Q: What does r²SCANh give for tetragonal CsInSe₂ in I4̄2d?
A: The unit-cell volume (Z = 4) is 579.5 Å³ and the volume per atom is 36.22 Å³.